r2SCAN+U gives LuCuO3 (Pnma) a modulus of rigidity of 70 GPa and a Young modulus of 183 GPa. r²SCAN gives NbRhAu (I4mm) a modulus of rigidity of 49.1 GPa, a Young modulus of 137 GPa, a Poisson's ratio of 0.39, a volumetric mass density of 13.3 g/cm³, a bulk modulus of elasticity of 209 GPa and a universal anisotropic index of 8.4.